{"formula": "GaLiSiO4", "sg": "Pna21, no. 33", "xc": "r2SCAN", "remark": "signs depend on the cell's orientation", "ionic contribution to the Pockels coefficient r33 [pm/V]": 0.52, "ionic contribution to the Pockels coefficient r23 [pm/V]": 0.08, "ionic contribution to the Pockels coefficient r13 [pm/V]": 0.05, "ionic contribution to the Pockels coefficient r42 [pm/V]": -0.24, "ionic contribution to the Pockels coefficient r51 [pm/V]": -0.04}
{"formula": "rock salt MgSe", "sg": "Fm-3m, no. 225", "xc": "AMSET without the carriers' screening of phonons (r2SCAN's bands fitted to HSE06's, with spin-orbit coupling)", "hole mobility at 600 K (AMSET) [cm² V⁻¹ s⁻¹]": 5, "maximum p-type power factor at 600 K from AMSET [μW/(cm K²)]": 8.6, "S (AMSET, p = 10¹⁹ cm⁻³, T = 600 K) [μV/K]": 446, "figure of merit zT at 600 K and optimal hole doping, using an assumed value of κl": 0.34, "AMSET hole mobility along the second-best axis at 600 K [cm² V⁻¹ s⁻¹]": 5, "inverse hole lifetime due to polar phonons in the impurity-free crystal at 600 K [per ps]": 326.0}
{"formula": "B19 TiAu", "sg": "Pmma", "xc": "r2SCAN", "1D u_rms(Ti) at 298 K [angstrom]": 0.080, "1D u_rms(Au) at 298 K [angstrom]": 0.077}
{"formula": "ordered AlSb0.5As0.5", "sg": "I-42d, no. 122", "case": "C_{As}", "xc": "r2SCAN+rVV10 with HSE06 band edges", "acceptor level (-1/0) above Ev [eV]": 0.04, "acceptor level (-1/0) below Ec [eV]": 1.79}
{"formula": "Sn3Rh4P", "sg": "Pm, no. 6", "xc": "r2SCAN", "stiffness coefficient c44 [GPa]": 60.3, "stiffness coefficient c55 [GPa]": 72.1, "stiffness coefficient c66 [GPa]": 74.5, "stiffness coefficient c15 [GPa]": -9.6, "stiffness coefficient c25 [GPa]": 3.3, "stiffness coefficient c35 [GPa]": 5.2}
{"formula": "LaYIn2", "sg": "Fm-3m", "xc": "r2SCAN", "absorption cross section per unit volume of a small sphere in water from 400 to 700 nm [μm²/μm³]": 16, "absorption cross section per unit volume of a small sphere in water from 700 to 1350 nm [μm²/μm³]": 3.6}
{"formula": "SnGaPtCa", "sg": "Amm2, no. 38", "xc": "r2SCAN", "stiffness coefficient c11 [GPa]": 111, "stiffness coefficient c12 [GPa]": 86.8, "stiffness coefficient c13 [GPa]": 33.9, "stiffness coefficient c22 [GPa]": 153, "stiffness coefficient c23 [GPa]": 52.3, "stiffness coefficient c33 [GPa]": 108}
{"formula": "WCaBa2O6", "sg": "C2/m, no. 12", "case": "uniaxially strained by -1% along [001]", "xc": "rev-vdW-DF2", "strain-induced change in total energy [meV per atom]": 0.837, "uniaxial tensile stress (negative in compression) [GPa]": -1.789}
{"formula": "BiSn6In12", "sg": "R-3m, no. 166", "xc": "r2SCAN", "ħω_p (intraband, unscreened) [eV]": 4.33, "minimum unscreened plasma energy over polarizations [eV]": 4.22, "lowest plasmon energy ħω_pl [eV]": 11.83, "plasmonic quality factor −ε1/ε2 at 633 nm": 1.3, "solar-weighted absorptance of an optically thick sample [%]": 18, "T_lum (film thickness 10 nm) [%]": 14}
{"formula": "FeCa2B10", "sg": "Pbam, no. 55", "xc": "r2SCAN", "closest B–B contact distance [angstrom]": 1.68, "NN Fe–B separation [angstrom]": 2.10, "NN Ca–B separation [angstrom]": 2.88}
{"formula": "PbCl4", "sg": "I-42m, no. 121", "case": "4.5 GPa", "xc": "HSE06+D3", "softest optical mode frequency at q = 0 (negative if unstable) [cm^-1]": 72.74}
{"formula": "RhLaO3", "sg": "Pnma, no. 62", "case": "C_{O}, 4c lattice site at (0.48, 0.25, 0.6) in reduced coordinates", "xc": "r2SCAN with HSE06 band edges", "remark": "further charges may be stable", "zero-phonon line for hole capture in charge state 0 [eV]": 1.24, "lattice relaxation energy for hole capture by the 0 charge state [eV]": 0.32, "mean energy of the phonons coupled to hole capture by a centre of charge 0 [meV]": 58, "lower bound on the electron–phonon coupling strength (Huang–Rhys S) for hole capture at defect charge 0": 5.6, "classical activation energy for non-radiative capture of a hole by the defect with charge 0 [eV]": 0.65, "PL peak position for radiative hole capture by the 0 charge state [eV]": 0.92}
{"formula": "PtPdMn2", "sg": "I4/mmm, no. 139", "xc": "r2SCAN", "density of states at the Fermi energy including spin-orbit interaction [per eV per atom]": 0.11}
{"formula": "PBr7", "sg": "Pnma", "xc": "r2SCAN+rVV10", "electron DOS mass mde [m_e]": 1.5, "effective density of states at the conduction band edge at 300 K [per cm³]": 4.8e+19, "ΔE to next CB [eV]": 0.08, "hole effective mass [m_e]": 7.5, "valence-band density-of-states effective mass [m_e]": 8.3, "valence band effective density of states Nv at 300 K [per cm³]": 6e+20}
{"formula": "InNaSe2", "sg": "C2, no. 5", "case": "lattice fixed to that of NaInS2", "xc": "r2SCAN", "average nearest-neighbour interatomic distance [angstrom]": 2.613, "mean distance between the selenium site and the 2 closest atoms [angstrom]": 2.556}
{"formula": "GaSr2SbO6", "sg": "I4/m, no. 87", "case": "Si_{Ga}, in the growth regime where the defect forms most readily", "xc": "r2SCAN with HSE06 band edges", "defect formation energy at the valence band maximum (q = +1) [eV]": -0.49, "defect formation energy at the valence band maximum (q = 0) [eV]": 2.73}